Computed values

Within DFT (LDA), MoO₄W (space group P6̄m2, #187) is found to have a volume of the unit cell of 65.98 Å³ and a number of formula units Z of 1. AsGe₂Hg₂P₃ (space group C2, #5) was studied in DFT-r2SCAN, where its cell volume V equals 371.8 Å³ and its number of atoms in the cell equals 16.